Simulation summary

When an O vacancy (V<sub>O</sub>) in tetragonal Ba<sub>4</sub>Hf<sub>3</sub>O<sub>10</sub> (I4/mmm, tetragonal) (4e site, x = 0, y = 0, z = 0.07, in the growth limit that most favours the defect) is calculated with r2SCAN with HSE06 band edges (remark: further charges may be stable), the ΔE<sub>f</sub>(q = +2) with the Fermi energy at the VBM is -6.23 eV, the ΔE<sub>f</sub>(q = +1) with the Fermi energy at the VBM is -2.90 eV and the ΔE<sub>f</sub>(q = 0) with the Fermi energy at the VBM is 1.41 eV.
When alpha-PbO2-type ZnF<sub>2</sub> is calculated with r2SCAN+rVV10, the total magnetic moment per atom is 0.00 Bohr magnetons per atom.
When Ba8Sn2Ge (C2/m) is calculated with r2SCAN, the absolute value of the spin moment μ<sub>S</sub> at the Ba site (SOC included) is 0.14 μ_B and the total spin mag. moment incl. SO coupling is 3.87 μB per formula unit.
When Ga2GeSe (I-42d) is calculated with r2SCAN, the number of electrons in occupied 4s states per Ga atom is 1.1, the DOS-weighted average of E − E<sub>VBM</sub> over occupied Ga 4s states is -6.38 eV, the number of electrons in occupied 4p states per Ga atom is 1.8, the number of electrons in occupied 4s states per Ge atom is 1.2, the DOS-weighted average of E − E<sub>VBM</sub> over occupied Ge 4s states is -8.45 eV and the number of electrons in occupied 4p states per Ge atom is 3.0.